LDA+U predicts that CaZnO2 [R-3m] has a cell volume V (hexagonal axes, 12 atoms) of 176.4 Å³.
DFT (PBEsol) gives ScHfTi5Nb [Amm2] a volume of the unit cell (16 atoms) of 289.0 Å³ and a volume per atom of 18.06 Å³.
HSE06 hybrid DFT gives Sc2Ga4O9 [C2/m] a conventional cell volume of 682.2 Å³ and a number of atoms in the cell of 60.
DFT (PBEsol) gives monoclinic LiVO3 [C2/c] a volume of the unit cell of 463.6 Å³ and a number of formula units Z of 8.
r2SCAN meta-GGA gives CaAuGa2 [Cmcm] a unit cell volume of 312.5 Å³ and a number of formula units Z of 4.
r2SCAN+rVV10 gives Tl2HgS4 [I-42m] a unit-cell volume of 364.0 Å³ and a number of formula units Z of 2.
r2SCAN meta-GGA predicts that Rb2PtAs2 [Cmcm] has a unit cell volume (Z = 4) of 619.4 Å³.
r2SCAN meta-GGA predicts that AgPtF5 [C2/c] has a unit cell volume (28 atoms) of 439.0 Å³ and a volume per atom of 15.68 Å³.
PET-OMat-S (machine-learned potential) gives Sc2Al2Sn [P4/mbm] a cell volume (10 atoms) of 208.4 Å³.
DFT (PBE) gives CdHgSeTe [P3m1] a cell volume V of 132.8 Å³, a number of formula units Z of 1 and a volume per atom of 33.20 Å³.
r2SCAN+rVV10 predicts that Na2CuPS4 [I-42m] has a unit cell volume of 301.1 Å³ and a number of atoms in the cell of 16.
r2SCAN meta-GGA predicts that MnCo2Ga8 [Cmmm] has a volume of the conventional unit cell of 356.2 Å³ and a number of atoms in the cell of 22.